First-principles data

Within PBEsol+DMFT, Y2Rh6Al3B (P-6m2) is found to have a Sommerfeld constant of 12.46 mJ/(mol K²).
Ni2Pd2CuAg (P-1) was studied in PBEsol+DMFT, where its Sommerfeld constant equals 78.48 mJ/(mol K²).